Computed values

Within DFT (PBEsol), monoclinic Sn2Pt2S7Se (space group #8) is found to have a unit cell volume of 546.0 Å³ and a number of formula units Z of 2.
Within PET-OMat-S (machine-learned potential), Zn2Pt3 (space group R-3m) is found to have a unit cell volume (hexagonal axes, Z = 3) of 227.5 Å³.
orthorhombic AgAlS2 (space group #33) was studied in HSE06 hybrid DFT, where its unit cell volume (16 atoms) equals 343.8 Å³.
monoclinic Sc3SbSe2Te4 (space group #6) was studied in BEEF-vdW, where its unit cell volume equals 303.0 Å³ and its number of atoms in the cell equals 10.
Within DFT (PBEsol), orthorhombic Be3ZnSeTe3 (space group #25) is found to have a unit cell volume of 176.7 Å³ and a number of atoms in the cell of 8.
Within vdW-DF2, monoclinic La3AuO6 (space group #10) is found to have a unit cell volume of 169.3 Å³, a number of formula units Z of 1 and a volume per atom of 16.93 Å³.
Cd5ZnS5Se (space group P2) was studied in DFT (PBEsol), where its unit cell volume (Z = 1) equals 291.6 Å³ and its volume per atom equals 24.30 Å³.
C49 ZrSi2 was studied in rVV10, where its unit cell volume (12 atoms) equals 205.3 Å³.
rhombohedral Cu3Co3WO8 (space group #166) was studied in PBE+U, where its unit cell volume (hexagonal axes, 45 atoms) equals 504.0 Å³ and its volume per atom equals 11.20 Å³.
cubic AuCu2 (space group #227) was studied in DFT (PBE), where its unit cell volume (24 atoms) equals 339.2 Å³.
Within DFT (PBEsol), tetragonal TaSi2C3 (space group #119) is found to have a unit cell volume of 138.9 Å³, a number of formula units Z of 2 and a volume per atom of 11.57 Å³.
Within DFT (PBEsol), tetragonal Sr4HfTiZr2O12 (space group #83) is found to have a unit cell volume (20 atoms) of 263.6 Å³.